DFT results

Q: What does PET-OMAD-S (machine-learned potential) give for magnesium aluminate spinel [Fd3̄m]?
A: The cell volume V (Z = 8) is 533.7 Å³ and the volume per atom is 9.531 Å³.

Q: What does optB86b-vdW give for SbAs [R3m]?
A: The cell volume V (hexagonal axes) is 156.4 Å³ and the number of formula units Z is 3.

Task: estimate the r2SCAN0 result for Rb₂LiAlF₆ [R3̄m].
Answer: cell volume V (hexagonal axes, Z = 6) 795.0 Å³

Task: estimate the DFT-r2SCAN result for Ta4PdSi [P4/mcc].
Answer: cell volume V 199.6 Å³, number of atoms in the cell 12 and volume per atom 16.63 Å³

Task: estimate the DFT-PBE result for Co2PI [P-6m2].
Answer: cell volume V (4 atoms) 63.94 Å³

Task: estimate the r2SCAN+rVV10 result for Sn₃Te₂Se [Cm].
Answer: cell volume V 362.9 Å³, number of atoms in the cell 12 and volume per atom 30.24 Å³

Q: What does rev-vdW-DF2 give for TaPtSe₅ [Cmcm]?
A: The cell volume V is 636.1 Å³ and the number of formula units Z is 4.

Q: What does PBEsol+SOC give for titanium monoselenide [P6̄m2]?
A: The cell volume V is 33.08 Å³ and the number of atoms in the cell is 2.

Q: What does PET-OMat-S (machine-learned potential) give for PrMnO₂S [P4/mmm]?
A: The cell volume V (5 atoms) is 75.72 Å³.

Task: estimate the DFT-HSE06 result for Na₂Ca₃I₈ [R3̄m].
Answer: cell volume V (hexagonal axes, 39 atoms) 1659 Å³

Q: What does DFT-HSE06 give for LaInTi₂O₆ [Fm3̄m]?
A: The cell volume V (40 atoms) is 480.4 Å³.

Q: What does DFT-HSE06 give for CaLaS₂F [P4/nmm]?
A: The cell volume V is 228.9 Å³ and the number of formula units Z is 2.

Q: What does SevenNet-0 (machine-learned potential) give for Sr₂HfSnO₆ [Fm3̄m]?
A: The cell volume V is 561.7 Å³, the number of atoms in the cell is 40 and the volume per atom is 14.04 Å³.

Q: What does r2SCAN+rVV10 give for In₃Ga₂AsSb₄ [R3m]?
A: The cell volume V (hexagonal axes) is 928.1 Å³, the number of atoms in the cell is 30 and the volume per atom is 30.94 Å³.

Q: What does DFT-PBEsol give for LaAuO₂ [R3̄m]?
A: The cell volume V (hexagonal axes, 12 atoms) is 227.0 Å³ and the volume per atom is 18.92 Å³.

Q: What does DFT-r2SCAN give for HfSn₂C₃ [P3m1]?
A: The cell volume V (6 atoms) is 96.22 Å³ and the volume per atom is 16.04 Å³.